First-principles data

1. InSbTe glass (atomic ratio In:Sb:Te = 11:34:55): r2SCAN with HSE06's shift (remark: a learned potential made the glass) real part of the refractive index at 1550 nm 4.878
2. CuGa3O3 in P6_3/m, no spin: r2SCAN heat of formation -1.02 eV atom⁻¹
3. BaCaMg10 in Pmmm: r2SCAN Ca-site Vzz 0.83 ×10²¹ V/m², η of the EFG at Ca 0.04, magnitude of CQ(Ca) 0.823 MHz, highest-frequency Ca NQR line 0.176 MHz
4. Mg4Ir2AlSi in P-6m2: r2SCAN interband imaginary permittivity ε″ at 3 eV 11, interband imaginary permittivity ε″ at 5 eV 8.0
5. InSnTe in R-3m: PET-OMAD-S+D3(BJ) (machine-learned potential) mean atomic volume 33.5 A^3/atom
6. ScNi2Si3 in I4/mmm: r2SCAN magnetic polarization J 0.049 T, spin polarisation P(EF) -4 %
7. BaMg2As2O8 in R-3, at 1.5 GPa: HSE06 calculated minimum vertical band gap 5.745 eV
8. Fr3KTe2 in P-4m2: r2SCAN+rVV10 heat of formation -1.13 eV atom⁻¹
9. Sc3AsTe3 in Pm-3m, temperature: 300: r2SCAN+rVV10 proportion of heat-carrying phonon scattering due to four-phonon interactions in an r2SCAN BTE calculation at room temperature 12.4 %, phonon mean free path at which the normalized cumulative κL reaches 0.5 (BTE with r2SCAN, T = 300 K) 13.1 nm
10. CuHgSCl in Pmma: r2SCAN+rVV10 ρ 6.23 g/cm3 [measured: CuHgSCl (orthorhombic): density 6.16 g/cm³ (295 K, calculated from X-ray cell)]
11. SrRuIrAs2 in I-4m2, on the lattice of BaRuIrAs2: PBEsol phonon-limited basal-plane resistivity at room temperature 56.57 uOhm cm, c-axis resistivity due to electron-phonon scattering at room temperature 80.92 uOhm cm, λep 0.531, electronic MFP λe (T = 300 K) 3.558 nm
12. Rh2CrAl in Fm-3m: r2SCAN CIE L* 81, CIELAB a* -1, CIE b* 6, C*ab 6